## HgWO4 in I41/a
PBEsol results
cell volume V: 308.6 Å³
number of atoms in the cell: 24
volume per atom: 12.86 Å³

## ordered HgTe$_{0.5}$S$_{0.5}$ in P4/mmm, #123
MACE-MPA-0 (machine-learned potential) results
remark: doubtful: it relaxed to a cell whose proportions differ from the given one's by over 8%
cell volume V (4 atoms): 99.03 Å³